Q: What does TASK give for CsRb3TeHI in Imm2 (+1.5% shear strain between [100] and [010])?
A: The calculated direct band gap is 4.586 eV.

Q: What does HISS give for Cd3GeI8 in R-3m?
A: The calculated direct band gap is 3.495 eV.

Task: estimate the M06-SX result for Cu2HfS3 in P21/m.
Answer: calculated direct band gap 1.744 eV

Task: estimate the HSE06+D3 result for NOCl in Pnma (pressurized to 1 GPa).
Answer: calculated direct band gap 2.924 eV

Task: estimate the HSE result for ScTlSnBr₆ in P312.
Answer: calculated direct band gap 3.645 eV

Task: estimate the SOGGA11 result for SNF in P4̄2₁c (pressurized to 3 GPa).
Answer: calculated direct band gap 3.713 eV

Task: estimate the HISS result for KO in C2/m.
Answer: calculated direct band gap 4.615 eV

Task: estimate the GW (G0W0@r²SCAN) result for Pb₄Cd₂S₃Se₃ in C2/m.
Answer: calculated direct band gap 1.222 eV

Task: estimate the HSE result for MgPbHg2S4 in Cm.
Answer: calculated direct band gap 1.643 eV and harmonic average of the effective mass of holes over crystal directions 0.840 m_e

Q: What does HISS give for CsRbLa2O4 in P-6m2?
A: The calculated direct band gap is 5.146 eV.

Q: What does DD-RSH-CAM give for SrSnV₂O₈ in P3̄m1 ((112̄0) plane strained biaxially by -4.5%, remaining dimensions unchanged)?
A: The calculated direct band gap is 7.067 eV.

Q: What does TPSSh give for CsScSe₂ in Immm (pressurized to 8 GPa)?
A: The calculated direct band gap is 1.889 eV and the median of the optical transition energies is 6.022 eV.

Task: estimate the HSE12 result for zincblende MgSe in F4̄3m ((001) plane strained biaxially by +2.4%, remaining dimensions unchanged).
Answer: calculated direct band gap 3.682 eV
As measured, unstrained MgSe (zinc blende, F-43m) has a band gap of 4.05 eV (300 K).

Task: estimate the HSE12 result for Rb₂TeO₂F₄ in I4/m (-0.8% [001] uniaxial strain).
Answer: calculated direct band gap 5.847 eV

Task: estimate the HISS result for monoclinic Ag₂CO₃ ([001], [010] shear strain component = +2.25%).
Answer: calculated direct band gap 3.642 eV, total energy per atom referenced to zero strain 0.505 meV per atom and tangential stress 0.537 GPa

Task: estimate the LDA result for ScAlCO in R3̄m.
Answer: calculated direct band gap 1.183 eV

Q: What does HSE06+D3 give for La₂SnCl₂ in R3̄m?
A: The calculated direct band gap is 0.835 eV.

Task: estimate the DD-r²SCANH result for Hf₃TiRh₄Bi₄ in P4̄3m.
Answer: calculated direct band gap 1.118 eV

Task: estimate the B1WC result for Ba3OS2 in P-3m1 (+2.4% uniaxial strain along [1-100]).
Answer: calculated direct band gap 3.179 eV

Task: estimate the GW (G0W0@r²SCAN) result for Al₃P₂Sb in I4̄m2 (-1% [001] uniaxial strain).
Answer: calculated direct band gap 2.001 eV

Task: estimate the CAM-B3LYP result for Pt₅PdS₁₂ in C2/m (ε = +1.6% along [100], all other strain components zero).
Answer: calculated direct band gap 3.767 eV

Q: What does r²SCAN give for TiSiO4 in I-4 (-1.5% biaxial strain in the (001) plane)?
A: The calculated direct band gap is 4.803 eV.

Task: estimate the evGW0@r²SCAN result for ZrSiS₄ in I4₁/amd (pressurized to 2 GPa).
Answer: calculated direct band gap 3.001 eV

Task: estimate the HSE result for BaInGaO₄ in Imma.
Answer: calculated direct band gap 3.260 eV